According to PET-MAD-S 1.6 (machine-learned potential), L12 NbIr₃ has a lowest optical phonon frequency at Γ (imaginary shown as negative) of 126.3 cm-1. At the r2SCAN level, YTiNbO₆ [P2₁2₁2₁, no. 19] shows a D_calc of 5.13 g/cm3, a formation energy ΔEcp relative to the most competing phases of 13 meV/atom and an E_coh of 6.99 eV/atom. According to HSE06, Rb₂PbGeCl₆ [Pc, no. 7] has a calculated minimum direct band gap of 3.28 eV. At the PET-MAD-S 1.6 (machine-learned potential) level, hexagonal close-packed rhenium (+3% isotropic strain within the (101̄0) plane) shows a lowest optical phonon frequency at Γ (imaginary shown as negative) of 102.9 cm-1. At the PBEsol with the coupling to phonons level, CsCl-type ruthenium monosilicide [Pm3̄m, no. 221] shows a linear specific heat coefficient of 0.65 mJ/(mol K²). According to MACE-MPA-0 (machine-learned potential), Au [Fm-3m] (+3% biaxial strain in the (110) plane, other dimensions held) has an elastic strain energy of 25.57 meV/atom and an average of the two in-plane principal stresses (tension taken as positive) of 6.893 GPa. At the r2SCAN level, Rb2RuBr6 [I4/mmm] shows a largest atomic magnetic moment of 1.42 μB and a magnetization of 0.00 T. At the r2SCAN level, Li₅Zn₂P₃ [P3m1, no. 156] shows a Fröhlich αe of 0.63, a large-polaron binding energy Ep (electrons) of 27.5 meV, a hole Fröhlich coupling constant α of 0.77, a Fröhlich polaron binding energy for holes of 34.2 meV, an average LO phonon energy of 44 meV and a high-frequency dielectric constant ε∞ used in the polaron model of 8.34. According to r2SCAN+rVV10, Hf₄C₃F₂ [P3̄m1, no. 164] has a formation energy from the elements of -1.85 eV/atom. At the r2SCAN+rVV10, from the optical spectrum level, ZrCu₂Zn [Fm3̄m, no. 225] shows an intraband plasma energy ħω_p of 4.50 eV. At the r2SCAN+D4 level, Al₂Zr₃Te₈Cl₂ [P3̄m1, no. 164] shows a formation energy from the elements of -1.07 eV/atom. At the PBE+D3(BJ) level, a 2D form of 4H-stannic sulfide (N = 4 layers) shows a cleavage energy of 0.34 J m⁻². At the PBEsol level, HfWN₂ [P6̄m2, no. 187] (applied [0001]–[112̄0] shear of +2.25%) shows a calculated band gap of 0.00 eV. According to r2SCAN+U, Ca₄MnO₅ [C2/m, no. 12] has a D_calc of 3.72 g/cm3 and a formation energy ΔEcp relative to the most competing phases of 17 meV/atom. At the r2SCAN+SOC level, B2 RhGa shows a density of electronic states g(E) within roughly 0.2 eV on either side of the Fermi level of 0.395 states/eV per atom and a mean Fermi speed of 4.900 10⁵ m/s. According to PET-OMat-S+D3(BJ) (machine-learned potential), wurtzite carborundum has a lowest optical phonon frequency at Γ (imaginary shown as negative) of 258.9 cm-1, a Tr(κL)/3 at 300 K of 523.5 W/(m·K), a lattice thermal conductivity perpendicular to the c axis at 300 K of 564.5 W/(m·K), a κph ∥ c at 300 K of 441.4 W/(m·K) and an average lattice thermal conductivity of the isotopically pure crystal at 300 K of 591.5 W/(m·K). As measured, SiC (4H, P63mc) has a thermal conductivity of 345 W/(m K) (single crystal, along c, 300 K, semi-insulating). As measured, SiC (6H, P63mc) has a thermal conductivity of 4.9 W/(cm K) (293 K, doping 1e17 cm-3). As measured, SiC (hexagonal α, P63mc) has a thermal conductivity of 490 W/(m K) (single crystal, in the basal plane, 298 K). According to PBE, Al₂AsSb [R3m, no. 160] has a harmonic mean of the directional hole effective masses of 0.178 m₀. According to PBE+D3(BJ), a 2D form of TaS₂ (tantalum disulphide) has an a of 3.311 Å, an average nearest-neighbor distance of 2.474 Å and a vertical height h between the lowest and highest atoms of 3.140 Å. At the LDA level, Hg4TeS3 [P-43m] shows a GH of 14.07 GPa, a polycrystalline Young's modulus (Hill) of 39.14 GPa, a maximum zone-centre vibrational frequency of the computational cell of 259.8 cm-1, a mixing energy relative to HgTe and HgS in the F4̄3m structure of 23.85 meV/atom, a ν_VRH of 0.391 and a polycrystalline longitudinal sound velocity of 3.146 km/s. At the r2SCAN level, a (110)-oriented surface of GeSi₁₀N₁₂ [I4̄3m, no. 217] (remark: may be polar) shows a surface energy of 2.61 J m⁻². According to r2SCAN, LaSCl [P4/nmm] has a lowest optical phonon frequency at Γ (imaginary shown as negative) of -49.05 cm-1. At the PBE level, TbCd₃ [Cmcm, no. 63] (remark: 4f moments left out) shows a net spin moment of 0.00 μB per atom. At the r2SCAN level, Na₄CaO₃ [P1̄, no. 2] shows a D_calc of 2.42 g/cm3, a formation energy ΔEcp relative to the most competing phases of 80 meV/atom and an E_coh of 3.61 eV/atom. According to r2SCAN, CaMn₄Fe₃O₁₂ [Im3̄, no. 204] has a largest atomic magnetic moment of 3.58 μB, a magnetization of 0.00 T, a magnitude of the spin polarisation P at the Fermi energy of 100 % and an E(lowest non-FM order) − E(FM) of -94 meV per magnetic atom. According to r2SCAN+rVV10, LiPt₂NbS₆ [P3m1, no. 156] has a volume per atom of 18.1 Å³ per atom. According to r2SCAN+rVV10, Li₅Cd₂Bi₅ [P4mm, no. 99] has a volume per atom of 23.4 Å³ per atom. According to r2SCAN+D3, Ta₃SeI₇ [P3m1, no. 156] has an exfoliation energy per unit area of 20.0 meV/Å². According to r2SCAN+rVV10, PtRhSe₂I₂ [P2/m, no. 10] has a D_calc of 7.16 g/cm3, a formation energy ΔEcp relative to the most competing phases of 93 meV/atom and an E_coh of 3.69 eV/atom. According to HSE06, LiNbO₃ (lithium metaniobate) [R3̄, no. 148] has a calculated minimum direct band gap of 5.69 eV, a D_calc of 4.12 g/cm3 and a formation energy ΔEcp relative to the most competing phases of 72 meV/atom. In the lab, LiNbO3 (R3c) shows a smallest direct gap of 4.0 eV (single crystal, 298 K, direct transition). In the lab, LiNbO3 (trigonal, R3c) shows a density of 4.64 g/cm³ (X-ray density). According to PET-MAD-S 1.6 (machine-learned potential), GaAlS3 [Cm] has a formation energy from the elements of -1.00 eV/atom. At the r2SCAN+D3(BJ) level, a 2D form of HfTiSe₄ [C2/m, no. 12] (N = 2 layers) shows a cleavage energy of 0.39 J m⁻². According to PBEsol, Sc₂AlN₃ [I4/mmm, no. 139] ([001] axis strained uniaxially by +3%) has a volume per atom of 10.5 Å³ per atom.